Simulation summary

Calculations on RbCa2As5 in No. 36 with r2SCAN+rVV10 yield a unit-cell volume of 821.4 Å³, a number of atoms in the cell of 32 and a volume per atom of 25.67 Å³.

With r2SCAN+rVV10, we obtain for Cs2Mn3O4 in No. 72 a unit-cell volume of 621.0 Å³ and a number of atoms in the cell of 36.